DFT results

Crystal  Space group  Case  Functional  Result  measured
4H-germanium (Ge)  P63/mmc, No. 194  initial space group P63/mmc  DFT (PBEsol)  min. optical phonon freq. at Γ (imag. as negative) 38.33 cm⁻¹; αV/3 (300 K) 5.861 ppm/°C; in-plane (⊥ c) coefficient of linear thermal expansion at 300 K 5.649 ppm/°C; c-axis coefficient of thermal expansion (CTE) at 300 K 6.285 ppm/°C; Grüneisen constant γ at 300 K 0.712; heat capacity Cp at 300 K 23.20 J/(mol K)  Ge (Fd-3m): linear thermal expansion coefficient = 5.7 10⁻⁶/K (300 K), Grüneisen parameter = 0.76 (high-temperature value, thermal expansion); Ge (diamond, Fd-3m): linear thermal expansion coefficient = 5.57 10⁻⁶/K, linear thermal expansion coefficient = 5.9 10⁻⁶/K (300 K), heat capacity = 22.5 J/(mol K) (300 K)
LuNi2 Laves phase  Fd-3m, No. 227  -  PET-OMAD-S (machine-learned potential)  min. optical phonon freq. at Γ (imag. as negative) 107.0 cm⁻¹; αV/3 (300 K) 12.22 ppm/°C; Grüneisen constant γ at 300 K 1.758; heat capacity Cp at 300 K 72.54 J/(mol K); entropy at 298.15 K 107.22 J/(mol K)  -